| Formula | Space group | Case | Method | Remark | Result |
|---|---|---|---|---|---|
| Ru4Rh5 | I4/mmm, tetragonal | - | r2SCAN | - | cell volume per atom 13.6 A^3/atom |
| Mn2CuGa | P4/mmm, tetragonal | - | r2SCAN | doubtful | cell volume per atom 14.0 A^3/atom |
| RbRhS2 | P-3m1, trigonal | - | r2SCAN | - | cell volume per atom 21.4 A^3/atom |
| GeS | P3m1 | at 600 K | r2SCAN+rVV10 | - | intragrain lattice thermal conductivity along a for a grain size of 100 nm 4.8 W/(m K); lattice thermal conductivity along the b axis within a single 100 nm grain 4.8 W/(m K); κ_L ∥ c (within one 100 nm grain) 1.0 W/(m K) |
| MgNi6Si6 | P6/mmm, hexagonal | (10-10) surface plane, MgNi2Si2 termination above 2 Si | r2SCAN | - | E_vac − E_F 4.12 eV |
| SrMg2As2 | P-3m1, trigonal | holes | HSE06 + SOC | - | Seebeck coefficient (1e+18 cm⁻³ doping, 900 K) 644 μV K⁻¹; Seebeck coefficient (1e+19 cm⁻³ doping, 900 K) 446 μV K⁻¹; Seebeck coefficient (1e+20 cm⁻³ doping, 900 K) 257 μV K⁻¹; Seebeck coefficient (1e+21 cm⁻³ doping, 900 K) 114 μV K⁻¹ |
| Be3SnS2Te2 | P3m1, trigonal | at 6 GPa | vdW-DF3-opt2 | - | average DOS within approximately ±0.2 eV of the Fermi level 0.202 states/eV per atom |
| Y3RhPt2InGe2 | Amm2, orthorhombic | - | r2SCAN | - | Rh-site V_zz 7.83 ×10²¹ V/m²; In-site V_zz -5.02 ×10²¹ V/m²; indium electric field gradient (EFG) asymmetry parameter 0.55; magnitude of e²qQ/h at the In site 93.7 MHz; highest NQR transition frequency for In 15.2 MHz |